DFT results

CoInSn in Fddd by DFT (r2SCAN) => electric field gradient (EFG) Vzz at cobalt nuclei 2.42 ×10²¹ V/m², (Vxx − Vyy)/Vzz at the Co site 0.35, size of the Co NMR quadrupolar coupling CQ 24.5 MHz, highest pure quadrupole resonance frequency of cobalt 5.19 MHz, electric field gradient (EFG) Vzz at indium nuclei -16.8 ×10²¹ V/m², (Vxx − Vyy)/Vzz at the In site 1
Fr₂LiCr₃F₁₂ in R3̄m by r2SCAN+U => electric field gradient (EFG) Vzz at francium nuclei 3.85 ×10²¹ V/m², (Vxx − Vyy)/Vzz at the Fr site 0.00, electric field gradient (EFG) Vzz at lithium nuclei -0.013 ×10²¹ V/m², (Vxx − Vyy)/Vzz at the Li site 0.00, size of the Li NMR quadrupolar coupling CQ 0.012 MHz, highest pure quadrupole resonance frequency of lithium 0.006 MHz
BaPdPtSn₂ in I4̄m2 by DFT (r2SCAN) => electric field gradient (EFG) Vzz at barium nuclei -6.53 ×10²¹ V/m², (Vxx − Vyy)/Vzz at the Ba site 0.00, size of the Ba NMR quadrupolar coupling CQ 37.2 MHz, highest pure quadrupole resonance frequency of barium 18.6 MHz, electric field gradient (EFG) Vzz at palladium nuclei 2.58 ×10²¹ V/m², (Vxx − Vyy)/Vzz at the Pd site 0.00
NaBa₄Ge₃S₁₀Cl in P6₃ by r2SCAN+rVV10 => electric field gradient (EFG) Vzz at sodium nuclei 0.85 ×10²¹ V/m², (Vxx − Vyy)/Vzz at the Na site 0.00, size of the Na NMR quadrupolar coupling CQ 2.13 MHz, highest pure quadrupole resonance frequency of sodium 1.07 MHz, electric field gradient (EFG) Vzz at germanium nuclei -7.78 ×10²¹ V/m², (Vxx − Vyy)/Vzz at the Ge site 0.71
Mg₄Pd₂Ga₅ in P2/m by DFT (r2SCAN) => electric field gradient (EFG) Vzz at palladium nuclei 2.44 ×10²¹ V/m², (Vxx − Vyy)/Vzz at the Pd site 0.82, size of the Pd NMR quadrupolar coupling CQ 38.9 MHz, highest pure quadrupole resonance frequency of palladium 10.6 MHz
Cr₇TiO₁₂ in P1 by r2SCAN+U => electric field gradient (EFG) Vzz at titanium nuclei 6.36 ×10²¹ V/m², (Vxx − Vyy)/Vzz at the Ti site 0.09, size of the Ti NMR quadrupolar coupling CQ 38.0 MHz, highest pure quadrupole resonance frequency of titanium 8.13 MHz
Sr2Ca2Mg in I4/mmm by DFT (r2SCAN) => electric field gradient (EFG) Vzz at strontium nuclei -0.47 ×10²¹ V/m², (Vxx − Vyy)/Vzz at the Sr site 0.00, size of the Sr NMR quadrupolar coupling CQ 3.43 MHz, highest pure quadrupole resonance frequency of strontium 0.572 MHz, electric field gradient (EFG) Vzz at calcium nuclei 0.05 ×10²¹ V/m², (Vxx − Vyy)/Vzz at the Ca site 0.00
La₃Pt₇Ag₂ in R3̄m by DFT (r2SCAN) => electric field gradient (EFG) Vzz at silver nuclei -13.1 ×10²¹ V/m², (Vxx − Vyy)/Vzz at the Ag site 0.00
Cs2AgVBr6 in Fm-3m by r2SCAN+U+rVV10 => electric field gradient (EFG) Vzz at vanadium nuclei 6.97 ×10²¹ V/m², (Vxx − Vyy)/Vzz at the V site 0.00, size of the V NMR quadrupolar coupling CQ 8.76 MHz, highest pure quadrupole resonance frequency of vanadium 1.88 MHz, electric field gradient (EFG) Vzz at bromine nuclei 26.7 ×10²¹ V/m², (Vxx − Vyy)/Vzz at the Br site 0.15
ScZr₄N₄ in I4/m by DFT (r2SCAN) => electric field gradient (EFG) Vzz at scandium nuclei 3.67 ×10²¹ V/m², (Vxx − Vyy)/Vzz at the Sc site 0.00, size of the Sc NMR quadrupolar coupling CQ 19.5 MHz, highest pure quadrupole resonance frequency of scandium 4.19 MHz, electric field gradient (EFG) Vzz at zirconium nuclei 1.84 ×10²¹ V/m², (Vxx − Vyy)/Vzz at the Zr site 0.00
BaZrSe₃ (barium zirconium selenide) in Pnma by r2SCAN+rVV10 => electric field gradient (EFG) Vzz at barium nuclei 4.90 ×10²¹ V/m², (Vxx − Vyy)/Vzz at the Ba site 0.52, size of the Ba NMR quadrupolar coupling CQ 28.0 MHz, highest pure quadrupole resonance frequency of barium 14.6 MHz, electric field gradient (EFG) Vzz at zirconium nuclei -3.81 ×10²¹ V/m², (Vxx − Vyy)/Vzz at the Zr site 0.48
CuMoO₄ (copper molybdate) in P2/c by r2SCAN+U => electric field gradient (EFG) Vzz at copper nuclei 23.0 ×10²¹ V/m², (Vxx − Vyy)/Vzz at the Cu site 0.13, size of the Cu NMR quadrupolar coupling CQ 122 MHz, highest pure quadrupole resonance frequency of copper 61.3 MHz, electric field gradient (EFG) Vzz at molybdenum nuclei 12.6 ×10²¹ V/m², (Vxx − Vyy)/Vzz at the Mo site 0.71